amorphous Sb₂₄Se₃₀Te₄₆; r2SCAN with HSE06's shift (remark: a learned potential made the glass); real part of the refractive index at 1550 nm: 4.569
amorphous Sb₅₈Se₂₂Te₂₀; r2SCAN with HSE06's shift (remark: a learned potential made the glass); real part of the refractive index at 1550 nm: 5.105
amorphous Ge37As28Sb5Te30; r2SCAN with HSE06's shift (remark: a learned potential made the glass); real part of the refractive index at 1550 nm: 4.713
amorphous Ga₂₂Sb₃₆Te₄₂; r2SCAN with HSE06's shift (remark: a learned potential made the glass); real part of the refractive index at 1550 nm: 4.530
amorphous Ge₂₄Sb₁₅Si₁₆Te₄₅; r2SCAN with HSE06's shift (remark: a learned potential made the glass); real part of the refractive index at 1550 nm: 4.236
amorphous As30Se39S31; r2SCAN with HSE06's shift (remark: a learned potential made the glass); real part of the refractive index at 1550 nm: 2.643
amorphous Sb₄₈Se₁₇Te₃₅; r2SCAN with HSE06's shift (remark: a learned potential made the glass); real part of the refractive index at 1550 nm: 4.990
amorphous Sb₃₆Se₂₆Te₃₈; r2SCAN with HSE06's shift (remark: a learned potential made the glass); real part of the refractive index at 1550 nm: 4.371
amorphous As₂₇S₂₇Se₁₇Te₂₉; r2SCAN with HSE06's shift (remark: a learned potential made the glass); real part of the refractive index at 1550 nm: 3.213